DFT results

Tl2HgSe4 (space group Cmc21) was studied in r2SCAN with spin-orbit coupling, where its VB-edge spin splitting Δ_v from r2SCAN equals 33 meV, its r2SCAN Rashba coefficient α_R at the valence band maximum equals 0.92 eV Å, its r²SCAN VB-edge uniaxial spin fraction equals 84 %, its r2SCAN overall share of valence-band-edge spins along a single axis equals 72 % and its CB-edge spin splitting Δ_c from r2SCAN equals 12 meV.
Within r2SCAN with spin-orbit coupling, Cs2Au2Hg (space group Cm, #8) is found to have a VB-edge spin splitting Δ_v from r2SCAN of 58 meV, a CB-edge spin splitting Δ_c from r2SCAN of 1 meV, a r2SCAN Rashba coefficient α_R at the CBM of 0.12 eV Å, a proportion of conduction band edge spin polarization along one axis, r2SCAN meta-GGA of 95 % and an overall single-axis fraction of the CBM spin texture (r2SCAN) of 95 %.
Within r2SCAN with spin-orbit coupling, OsAsTe (space group P21) is found to have a VB-edge spin splitting Δ_v from r2SCAN of 9 meV, a r2SCAN Rashba coefficient α_R at the valence band maximum of 0.14 eV Å, a r²SCAN VB-edge uniaxial spin fraction of 86 %, a r2SCAN overall share of valence-band-edge spins along a single axis of 80 % and a CB-edge spin splitting Δ_c from r2SCAN of 5 meV.
LaMg3As3 (space group R3m, #160) was studied in r2SCAN with spin-orbit coupling, where its VB-edge spin splitting Δ_v from r2SCAN equals 0.000 meV, its r2SCAN Rashba coefficient α_R at the valence band maximum equals 0.00 eV Å, its CB-edge spin splitting Δ_c from r2SCAN equals 0.000 meV, its r2SCAN Rashba coefficient α_R at the CBM equals 0.05 eV Å and its valley splitting Δ_v of the valence band edge at the r²SCAN level equals 0.000 meV.
Within r2SCAN with spin-orbit coupling, InSnSeBr (space group Pmn21, #31) is found to have a VB-edge spin splitting Δ_v from r2SCAN of 5 meV, a CB-edge spin splitting Δ_c from r2SCAN of 7 meV and a valley splitting Δ_v of the valence band edge at the r²SCAN level of 0.000 meV.